Crystal	Space group	System	Functional	μe in the photodiode [cm² V⁻¹ s⁻¹]	Hole mobility in the photodiode [cm² V⁻¹ s⁻¹]
tetragonal Cd2(CN2)S	P-4m2, #115	wavelength: 248, thickness: 2000, diameter: 50, bias: 3, gap: HSE06, bands: semilocal	AMSET (on r2SCAN's bands)	29.0	11.4